Computed values

[r²SCAN+U] Sr(VO)2(PO4)2 in Fdd2, at T = 600 K: frequency below which phonons contribute 50% of κL = 69 cm⁻¹, frequency below which phonons contribute 90% of κL = 488 cm⁻¹
[r²SCAN] FeSbSe in P21/c, at T = 600 K: frequency below which phonons contribute 50% of κL = 71 cm⁻¹, frequency below which phonons contribute 90% of κL = 137 cm⁻¹
[r²SCAN+rVV10] ordered BaSe0.5S0.5 in R-3m, at T = 600 K: frequency below which phonons contribute 50% of κL = 50 cm⁻¹, frequency below which phonons contribute 90% of κL = 91 cm⁻¹
[r²SCAN] SrGeO3 in C2/c, at 300 K: frequency below which phonons contribute 50% of κL = 58 cm⁻¹, frequency below which phonons contribute 90% of κL = 345 cm⁻¹
[r²SCAN] CsVN2 in Fd-3m, at T = 300 K: frequency below which phonons contribute 50% of κL = 217 cm⁻¹, frequency below which phonons contribute 90% of κL = 366 cm⁻¹
[r²SCAN] D022 VNi3 in I4/mmm, at T = 600 K: frequency below which phonons contribute 50% of κL = 152 cm⁻¹, frequency below which phonons contribute 90% of κL = 227 cm⁻¹
[r²SCAN+rVV10] AgBiO2 in P21/m, at T = 300 K: frequency below which phonons contribute 50% of κL = 34 cm⁻¹, frequency below which phonons contribute 90% of κL = 131 cm⁻¹
[r²SCAN+rVV10] rubidium magnesium iodide in Pnma, at T = 300 K: frequency below which phonons contribute 50% of κL = 28 cm⁻¹, frequency below which phonons contribute 90% of κL = 75 cm⁻¹
[r²SCAN] cobalt thiogallate in I-4, at T = 300 K: frequency below which phonons contribute 50% of κL = 54 cm⁻¹, frequency below which phonons contribute 90% of κL = 101 cm⁻¹
[r²SCAN+U+rVV10] O3-nickel dioxide, at T = 300 K: frequency below which phonons contribute 50% of κL = 167 cm⁻¹, frequency below which phonons contribute 90% of κL = 320 cm⁻¹
[r²SCAN+U] ZrVSi2O7 in C2, at T = 300 K: frequency below which phonons contribute 50% of κL = 72 cm⁻¹, frequency below which phonons contribute 90% of κL = 224 cm⁻¹
[r²SCAN] Ca2TeF2 in I4/mmm, at 600 K: frequency below which phonons contribute 50% of κL = 67 cm⁻¹, frequency below which phonons contribute 90% of κL = 265 cm⁻¹
[r²SCAN+rVV10] δ-gallium selenide in P63mc, at T = 600 K: frequency below which phonons contribute 50% of κL = 53 cm⁻¹, frequency below which phonons contribute 90% of κL = 102 cm⁻¹
[r²SCAN] inverse spinel magnesium orthostannate in Imma, at T = 600 K: frequency below which phonons contribute 50% of κL = 79 cm⁻¹, frequency below which phonons contribute 90% of κL = 250 cm⁻¹
[r²SCAN+rVV10] Ba4As2S in I-42d, at T = 300 K: frequency below which phonons contribute 50% of κL = 30 cm⁻¹, frequency below which phonons contribute 90% of κL = 86 cm⁻¹
[r²SCAN+rVV10] ordered Ba0.25Sr0.75S in Cmmm, at T = 300 K: frequency below which phonons contribute 50% of κL = 47 cm⁻¹, frequency below which phonons contribute 90% of κL = 127 cm⁻¹
[r²SCAN+rVV10] silicon monotelluride in Cmc21, at T = 300 K: frequency below which phonons contribute 50% of κL = 58 cm⁻¹, frequency below which phonons contribute 90% of κL = 213 cm⁻¹
[r²SCAN] potassium tetratitanate in C2/m, at T = 300 K: frequency below which phonons contribute 50% of κL = 83 cm⁻¹, frequency below which phonons contribute 90% of κL = 392 cm⁻¹
[r²SCAN+rVV10] KNaSe in Pnma, at T = 300 K: frequency below which phonons contribute 50% of κL = 47 cm⁻¹, frequency below which phonons contribute 90% of κL = 98 cm⁻¹
[r²SCAN] Ru2Al3 in I4/mmm, at T = 300 K: frequency below which phonons contribute 50% of κL = 93 cm⁻¹, frequency below which phonons contribute 90% of κL = 198 cm⁻¹
[r²SCAN+rVV10] BaLu2Te4 in Pnma, at 600 K: frequency below which phonons contribute 50% of κL = 32 cm⁻¹, frequency below which phonons contribute 90% of κL = 77 cm⁻¹
[r²SCAN] Gd2W2O9 in P-1, at T = 600 K: frequency below which phonons contribute 50% of κL = 48 cm⁻¹, frequency below which phonons contribute 90% of κL = 334 cm⁻¹
[r²SCAN] Sr7H12Cl2 in P-6, at T = 300 K: frequency below which phonons contribute 50% of κL = 69 cm⁻¹, frequency below which phonons contribute 90% of κL = 121 cm⁻¹
[r²SCAN] Sr3ErRhO6 in R-3c, at 300 K: frequency below which phonons contribute 50% of κL = 66 cm⁻¹, frequency below which phonons contribute 90% of κL = 163 cm⁻¹
[r²SCAN+U] ZnMn3O7 in R-3, at T = 600 K: frequency below which phonons contribute 50% of κL = 82 cm⁻¹, frequency below which phonons contribute 90% of κL = 201 cm⁻¹
[r²SCAN] Sm3FeAlS7 in P63, at 300 K: frequency below which phonons contribute 50% of κL = 33 cm⁻¹, frequency below which phonons contribute 90% of κL = 151 cm⁻¹
[r²SCAN] ZnNbO3F in C2/m, at T = 600 K: frequency below which phonons contribute 50% of κL = 66 cm⁻¹, frequency below which phonons contribute 90% of κL = 452 cm⁻¹
[r²SCAN+U] Ni9O10 in P-1, at T = 300 K: frequency below which phonons contribute 50% of κL = 83 cm⁻¹, frequency below which phonons contribute 90% of κL = 178 cm⁻¹
[r²SCAN] copper tungstate in P-1, at T = 600 K: frequency below which phonons contribute 50% of κL = 51 cm⁻¹, frequency below which phonons contribute 90% of κL = 244 cm⁻¹
[r²SCAN] double perovskite Sr2YbSbO6, at T = 300 K: frequency below which phonons contribute 50% of κL = 58 cm⁻¹, frequency below which phonons contribute 90% of κL = 159 cm⁻¹
[r²SCAN] ε-thulium(III) sulfide, at T = 600 K: frequency below which phonons contribute 50% of κL = 36 cm⁻¹, frequency below which phonons contribute 90% of κL = 103 cm⁻¹
[r²SCAN+U] BaCo2(PO4)2 in R-3, at T = 300 K: frequency below which phonons contribute 50% of κL = 63 cm⁻¹, frequency below which phonons contribute 90% of κL = 218 cm⁻¹